{"formula": "CuAuSn intermetallic", "sg": "I4/mmm", "xc": "PBE", "unit cell volume [Å³]": 224.7, "number of formula units Z": 4}
{"formula": "InGa3N4", "sg": "R3m", "xc": "r2SCAN", "unit-cell volume (hexagonal axes) [Å³]": 297.3, "number of formula units Z": 3}
{"formula": "Pd2Se2TeS", "sg": "P21", "xc": "PBEsol", "conventional cell volume [Å³]": 275.3, "number of formula units Z": 2}
{"formula": "copper aluminum sulfide (CuAlS2)", "sg": "P63/mmc", "xc": "r2SCAN", "unit cell volume (8 atoms) [Å³]": 148.0}
{"formula": "AuHS", "sg": "Aem2", "xc": "PET-OMat-S+D3(BJ) (machine-learned potential)", "unit-cell volume (12 atoms) [Å³]": 211.6}
{"formula": "barium lead titanium oxide (BaPbTi2O6)", "sg": "P4/mmm", "xc": "LDA", "cell volume V (10 atoms) [Å³]": 120.6, "volume per atom [Å³]": 12.06}
{"formula": "CoCu7Al2 intermetallic", "sg": "Pm", "xc": "EAM (force field)", "conventional cell volume (10 atoms) [Å³]": 127.0, "volume per atom [Å³]": 12.70}
{"formula": "GaAl2InP2Sb2", "sg": "P1", "xc": "PET-OMAD-S (machine-learned potential)", "conventional cell volume [Å³]": 202.9, "number of formula units Z": 1}
{"formula": "MgAg4In intermetallic", "sg": "C2/m", "xc": "r2SCAN", "unit cell volume (Z = 2) [Å³]": 218.4}
{"formula": "ruthenium cobalt nickel silicide (RuCo2NiSi8)", "sg": "C2/m", "xc": "PBE", "unit cell volume [Å³]": 323.8, "number of atoms in the cell": 24}
{"formula": "platinum germanide (PtGe)", "sg": "P-3m1", "xc": "r2SCAN", "unit cell volume (Z = 4) [Å³]": 161.9}
{"formula": "rock-salt NaF", "sg": "Fm-3m", "xc": "rev-vdW-DF2", "conventional cell volume [Å³]": 102.0, "number of atoms in the cell": 8}
{"formula": "ordered Sc0.5In0.5N", "sg": "P4/mmm", "xc": "optB88-vdW", "unit cell volume (4 atoms) [Å³]": 49.64}
{"formula": "Sn2Ge3Si3", "sg": "Amm2", "xc": "PBEsol", "volume of the unit cell [Å³]": 390.3, "number of formula units Z": 2}
{"formula": "lithium manganese cobalt phosphide (LiMn5CoP4)", "sg": "Amm2", "xc": "r2SCAN", "cell volume [Å³]": 272.1, "number of atoms in the cell": 22}
{"formula": "Ga3AsTe2Se", "sg": "Cm", "xc": "rev-vdW-DF2", "cell volume (14 atoms) [Å³]": 388.1}
{"formula": "BaHgS2", "sg": "Pmc21", "xc": "rev-vdW-DF2", "unit cell volume (16 atoms) [Å³]": 445.8}
{"formula": "Ni2PtAg3Bi6", "sg": "R-3", "xc": "PBEsol", "cell volume V (hexagonal axes, Z = 3) [Å³]": 812.8, "volume per atom [Å³]": 22.58}
{"formula": "IrPt2Fe intermetallic", "sg": "Pmmm", "xc": "PBEsol", "remark": "not the ground state", "unit cell volume [Å³]": 56.09, "number of atoms in the cell": 4}
{"formula": "yttrium lutetium oxide (YLuO3)", "sg": "P63/mmc", "xc": "PBE", "cell volume (10 atoms) [Å³]": 147.6, "volume per atom [Å³]": 14.76}
{"formula": "thallium fluoride (TlF)", "sg": "P4/nmm", "xc": "LDA", "unit cell volume [Å³]": 75.14, "number of formula units Z": 2, "volume per atom [Å³]": 18.79}
{"formula": "SnCs2I4Br2", "sg": "Imm2", "xc": "r2SCAN+rVV10", "cell volume V (18 atoms) [Å³]": 738.4}
{"formula": "Au2AgZn intermetallic", "sg": "Pm", "xc": "HSE06", "conventional cell volume (4 atoms) [Å³]": 67.63}
{"formula": "Na2Mg4Hg5 intermetallic", "sg": "Ibam", "xc": "r2SCAN", "volume of the unit cell (44 atoms) [Å³]": 1002}
{"formula": "La2Cd14Zn3 intermetallic", "sg": "R-3m", "xc": "r2SCAN", "cell volume V (hexagonal axes, 57 atoms) [Å³]": 1226}
{"formula": "SrAg(SO4)2", "sg": "P-1", "xc": "r2SCAN", "volume of the unit cell (Z = 1) [Å³]": 151.7, "volume per atom [Å³]": 12.64}
{"formula": "strontium magnesium palladium silicide (SrMgPd2Si2)", "sg": "P-3m1", "xc": "PBEsol", "volume of the conventional unit cell (Z = 1) [Å³]": 113.9}
{"formula": "tantalum niobium nickel silicide (TaNbNi2Si2)", "sg": "Pmn21", "xc": "PBEsol", "unit-cell volume [Å³]": 158.3, "number of formula units Z": 2, "volume per atom [Å³]": 13.19}
{"formula": "Zr4Zn2O", "sg": "C2/m", "xc": "r2SCAN", "unit cell volume [Å³]": 245.6, "number of formula units Z": 2}
{"formula": "wurtz-kesterite ZnCu2SiS4", "xc": "r2SCAN", "unit cell volume (16 atoms) [Å³]": 286.9}
{"formula": "Sr3MgZn intermetallic", "sg": "Cmcm", "xc": "r2SCAN", "cell volume [Å³]": 750.2, "number of formula units Z": 4}
{"formula": "ZnV4C2S", "sg": "P-6m2", "xc": "PET-MAD-S 1.6 (machine-learned potential)", "cell volume [Å³]": 92.42, "number of formula units Z": 1}